monoclinic AtLaS (space group C2/m) was studied in SCAN+rVV10, where its cell volume V equals 435.4 Å³, its number of formula units Z equals 4 and its volume per atom equals 36.28 Å³.
Within r2SCAN meta-GGA, vacancy-ordered double perovskite cesium tin(IV) bromide is found to have a cell volume V of 1323 Å³, a number of formula units Z of 4 and a volume per atom of 36.74 Å³.
Within r2SCAN meta-GGA, Rb3CaCd2F9 (space group P-3m1) is found to have a cell volume V (15 atoms) of 260.1 Å³.
Within DFT (PBEsol), orthorhombic As2BiMg4O12Sb (space group Amm2) is found to have a cell volume V of 521.7 Å³ and a number of formula units Z of 2.
cubic TiV4W (space group F-43m) was studied in MACE-MPA-0 (machine-learned potential), where its cell volume V (24 atoms) equals 349.8 Å³.
Within PET-MAD-S 1.6 (machine-learned potential), tetragonal silicon(IV) sulfide (space group I-42d) is found to have a cell volume V of 268.3 Å³ and a number of formula units Z of 4.
Cu3VO4 (space group I-42m) was studied in PET-OMat-S (machine-learned potential), where its cell volume V equals 191.3 Å³ and its number of atoms in the cell equals 16.
Ag3MnI6O18 (space group P-1) was studied in PBE+U, where its cell volume V (28 atoms) equals 434.0 Å³ and its volume per atom equals 15.50 Å³.
Within PET-OMAD-S (machine-learned potential), rhombohedral Al4AsPSb2 (space group R3m) is found to have a cell volume V (hexagonal axes, 24 atoms) of 604.3 Å³ and a volume per atom of 25.18 Å³.
orthorhombic Cu5V (space group Cmmm) was studied in MACE-MPA-0 (machine-learned potential), where its cell volume V equals 150.2 Å³, its number of atoms in the cell equals 12 and its volume per atom equals 12.52 Å³.
Within DFT (PBEsol), rhombohedral Ge2Sn3 (space group R3m) is found to have a cell volume V (hexagonal axes) of 896.5 Å³, a number of formula units Z of 6 and a volume per atom of 29.88 Å³.
Within PET-OMAD-S (machine-learned potential), triclinic CdMg2Te4Zn (space group P1) is found to have a cell volume V (16 atoms) of 514.8 Å³.
Within DFT (PBEsol), Mg14AgSb (space group P-6m2) is found to have a cell volume V (16 atoms) of 347.9 Å³ and a volume per atom of 21.74 Å³.
Within r2SCAN meta-GGA, tetragonal Mo7V (space group P4/mmm) is found to have a cell volume V (8 atoms) of 122.7 Å³ and a volume per atom of 15.34 Å³.
tetragonal GaIn (space group I-4m2) was studied in PET-OMAD-S (machine-learned potential), where its cell volume V equals 90.19 Å³ and its number of formula units Z equals 2.
orthorhombic HfPd6Zn5 (space group Cmmm) was studied in PET-OMat-S (machine-learned potential), where its cell volume V equals 361.8 Å³, its number of atoms in the cell equals 24 and its volume per atom equals 15.08 Å³.
Within r2SCAN meta-GGA, hexagonal CuLu3O5 (space group P-6m2) is found to have a cell volume V of 130.5 Å³, a number of atoms in the cell of 9 and a volume per atom of 14.50 Å³.
monoclinic F8GePb2 (space group C2/m) was studied in r2SCAN meta-GGA, where its cell volume V (Z = 2) equals 341.8 Å³.
Within r2SCAN meta-GGA, YMn2B2 (space group I4/mmm) is found to have a cell volume V (Z = 2) of 124.5 Å³.
Within SevenNet-l3i5 (machine-learned potential), LaIrPt (space group Imma) is found to have a cell volume V (12 atoms) of 236.6 Å³.
trigonal ordered GaSe0.25S0.75 (space group P3m1) was studied in PBE+D3(BJ), where its cell volume V (8 atoms) equals 177.3 Å³.
Within r2SCAN meta-GGA, monoclinic Al2AsIn4N4P (space group Cm) is found to have a cell volume V (24 atoms) of 412.8 Å³.
Within DFT (PBEsol), hexagonal Cd6SrZn4 (space group P-6m2) is found to have a cell volume V (Z = 1) of 223.2 Å³ and a volume per atom of 20.29 Å³.
titania(H) was studied in HSE06 hybrid DFT, where its cell volume V (Z = 8) equals 305.0 Å³.
Within OFR2, orthorhombic FeMgPt2 (space group Pmmm) is found to have a cell volume V (4 atoms) of 57.81 Å³.
Within GFN1-xTB (tight binding), rhombohedral CGe3Si3Zr (space group R3m) (remark: doubtful: it relaxed to a cell whose proportions differ from the given one's by over 8%) is found to have a cell volume V (hexagonal axes) of 482.5 Å³, a number of formula units Z of 3 and a volume per atom of 20.11 Å³.
Within PBEsol+D3, tetragonal AsLa2N (space group P4/mmm) is found to have a cell volume V (Z = 1) of 93.60 Å³.
Within MACE-MPA-0+D3(BJ) (machine-learned potential), tetragonal Hf2LaNaO6 (space group I-42m) is found to have a cell volume V (Z = 2) of 264.9 Å³.
trigonal InLaLi2O4 (space group P-3m1) was studied in rev-vdW-DF2, where its cell volume V (Z = 1) equals 127.6 Å³.
WMoTe4 (space group Pmma) was studied in rev-vdW-DF2, where its cell volume V equals 305.0 Å³ and its number of formula units Z equals 2.
rhombohedral HfLi2O6W (space group R-3) was studied in PET-OMAD-S (machine-learned potential), where its cell volume V (hexagonal axes) equals 320.9 Å³ and its number of atoms in the cell equals 30.
Within r2SCAN+D3(BJ), monoclinic CH6N4O4 (space group P2_1/c) is found to have a cell volume V (60 atoms) of 514.5 Å³.